Simulation summary

rhenium carbide (Re2C) (P6_3/mmc) was studied in r²SCAN, where its volume of the unit cell equals 69.06 Å³, its number of formula units Z equals 2 and its volume per atom equals 11.51 Å³.

barium gallium niobium oxide (Ba2GaNbO6) (Fm-3m) was studied in LDA, where its volume of the unit cell (40 atoms) equals 504.3 Å³.